Simulation summary

Calculations on SnAuCa (Imm2, No. 44) with PBEsol + SOC yield a highest phonon energy of 26 meV. Calculations on ZrNi2Sb (P63/mmc, No. 194) with DFT (r2SCAN) yield a highest phonon energy of 30 meV. With DFT (r2SCAN), we obtain for La5P4S (Immm, No. 71) a highest phonon energy of 35 meV. Calculations on η-Zn2Mg with DFT (r2SCAN) yield a highest phonon energy of 33 meV.